First-principles data

## Ta$_{3}$Nb (space group #63)
r2SCAN+rVV10 results
density of electronic states g(E) within roughly 0.2 eV on either side of the Fermi level: 1.249 states/eV per atom

## AgCu3 (space group Cmmm)
DFT-LDA results
density of electronic states g(E) within roughly 0.2 eV on either side of the Fermi level: 0.290 states/eV per atom
average band velocity magnitude at E$_{F}$: 10.03 10⁵ m/s

## CoGaGe (space group P4/nmm), -2.4% biaxial strain in the (001) plane
rSCAN results
density of electronic states g(E) within roughly 0.2 eV on either side of the Fermi level: 0.326 states/eV per atom
spin polarization ratio near the Fermi energy: 30.82 %
highest spin magnetic moment among all atomic sites: 0.599 Bohr magnetons

## Si$_{2}$Te (space group #63)
HSE06 hybrid DFT results
density of electronic states g(E) within roughly 0.2 eV on either side of the Fermi level: 0.027 states/eV per atom

## TaV$_{7}$ (space group #139), 4 GPa
DFT (PBEsol) results
density of electronic states g(E) within roughly 0.2 eV on either side of the Fermi level: 1.660 states/eV per atom

## Hf$_{2}$Zr$_{2}$C$_{3}$O (space group #166), 15 GPa
DFT (PBEsol) results
density of electronic states g(E) within roughly 0.2 eV on either side of the Fermi level: 0.281 states/eV per atom

## MoRh$_{3}$Zn$_{2}$ (space group #123)
r2SCAN+SOC results
density of electronic states g(E) within roughly 0.2 eV on either side of the Fermi level: 0.590 states/eV per atom

## Sr6MgAg, (100) film, about 9 Å thick ({110} on the underlying tetragonal axes), with In for the outermost Mg
r2SCAN meta-GGA results
remark: doubtful
density of electronic states g(E) within roughly 0.2 eV on either side of the Fermi level: 1.279 states/eV per atom